First-principles data

Compound	Space group	Method	Result
zinc-blende ZnO	-	vdW-DF-C09	unit cell volume 94.36 Å³; number of formula units Z 4
triclinic InPOS3	P1, no. 1	r2SCAN	conventional cell volume (Z = 1) 138.8 Å³
MgSc3O	Pm-3m	LDA	unit cell volume 84.80 Å³; number of formula units Z 1
rhombohedral yttrium sesquioxide	R3m, no. 160	PET-OMat-S+D3(BJ) (machine-learned potential)	volume of the conventional unit cell (hexagonal axes) 226.7 Å³; number of formula units Z 3; volume per atom 15.12 Å³
monoclinic BaP	C2/m, no. 12	r2SCAN	volume of the conventional unit cell 248.6 Å³; number of formula units Z 4; volume per atom 31.07 Å³
trigonal PtLi2Cl6	P-31m, no. 162	r2SCAN+rVV10	unit-cell volume (9 atoms) 192.1 Å³
YZn2Al	P63/mmc	HSE06	volume of the unit cell (8 atoms) 153.3 Å³; volume per atom 19.17 Å³
orthorhombic AuCs2Sb	Cmcm, no. 63	r2SCAN+D3(BJ)	unit cell volume 659.2 Å³; number of atoms in the cell 16
rhombohedral RhKO3	R-3, no. 148	r2SCAN	cell volume (hexagonal axes) 433.2 Å³; number of formula units Z 6
hexagonal Zn2Cu9Eu	P63/mmc, no. 194	PBE+U	cell volume 351.6 Å³; number of atoms in the cell 24; volume per atom 14.65 Å³
cubic trizinc diarsenide	Pn-3m, no. 224	PET-OMat-S (machine-learned potential)	volume of the conventional unit cell 212.3 Å³; number of formula units Z 2
tetragonal BiLaCa4Te4	I4/m, no. 87	r2SCAN	volume of the conventional unit cell 672.0 Å³; number of atoms in the cell 20; volume per atom 33.60 Å³
BaSc2AgZn	I4mm	LDA	unit-cell volume 245.3 Å³; number of atoms in the cell 10; volume per atom 24.53 Å³
triclinic Au2SbO3	P-1, no. 2	r2SCAN+rVV10	unit cell volume 964.1 Å³; number of atoms in the cell 72; volume per atom 13.39 Å³
tetragonal Ca4SrO5	I4/m, no. 87	r2SCAN+rVV10	unit cell volume 286.8 Å³; number of formula units Z 2; volume per atom 14.34 Å³
triclinic C16H10ZnN4O2	P-1, no. 2	r2SCAN+D3(BJ)	unit cell volume (Z = 1) 320.8 Å³